Calculated properties

| Compound | Space group | Theory | Theoretical energy band gap [eV] |
|---|---|---|---|
| C15H14BrCuN3O2 | P-1 | HSE06 | 3.38 |